Computed values

We ran PW91+U on SnSiO4 (Cmmm) and found that its conventional cell volume is 122.5 Å³ and its number of formula units Z is 2.